Calculated properties

compound; space group; theory; remark; result
rhombohedral In3GaNAs3; R3m; BLYP; -; volume of the unit cell (hexagonal axes, Z = 3) 651.8 Å³
tetragonal Ni6Ru7Al12Te; P-4m2; r²SCAN; -; cell volume V (Z = 2) 707.7 Å³
tetragonal Pd3FePt4; P4/mmm; PET-OMat-S (machine-learned potential); -; "unit cell volume 120.5 Å³; number of atoms in the cell 8; volume per atom 15.06 Å³"
monoclinic Zn4Se3S; Cm; LDA; -; "unit cell volume 336.3 Å³; number of formula units Z 2"
WZ AlAs; -; r²SCAN; -; "volume of the unit cell 91.81 Å³; number of atoms in the cell 4"
orthorhombic VNiSi3; Cmmm; PET-OMat-S (machine-learned potential); doubtful: it relaxed to a cell whose proportions differ from the given one's by over 8%; "unit cell volume 278.8 Å³; number of atoms in the cell 20"
rhombohedral BaPd2Zn; R-3m; r2SCAN+rVV10; -; "unit-cell volume (hexagonal axes, 12 atoms) 274.3 Å³; volume per atom 22.86 Å³"
NbGa3; I4/mmm; GGA-PBE; -; conventional cell volume (8 atoms) 130.2 Å³
orthorhombic MgCa3O4; Pmmm; MACE-MPA-0 (machine-learned potential); -; "cell volume V 104.7 Å³; number of formula units Z 1; volume per atom 13.09 Å³"
orthorhombic AuC6F5; Cmcm; r2SCAN+D3(BJ); -; "volume of the conventional unit cell 612.5 Å³; number of formula units Z 4"
monoclinic Sn3SeTe2; C2/m; GGA-PBEsol; -; "unit cell volume (12 atoms) 353.3 Å³; volume per atom 29.44 Å³"
rhombohedral Ga2NP; R3m; CHGNet 0.3.0 (machine-learned potential); -; "cell volume (hexagonal axes) 194.7 Å³; number of formula units Z 3; volume per atom 16.22 Å³"
monoclinic AgMgAsS3; Cc; GGA-PBE; -; "unit-cell volume 542.7 Å³; number of atoms in the cell 24"
tetragonal Ca3ZnIn4N4; I4mm; GAM; -; cell volume (Z = 2) 449.3 Å³
cubic Y4NiAg; F-43m; r²SCAN; -; "conventional cell volume 2400 Å³; number of formula units Z 16; volume per atom 25.00 Å³"
hexagonal Ru7Ag3; P-6m2; GGA-PBEsol; -; volume of the unit cell (Z = 1) 142.8 Å³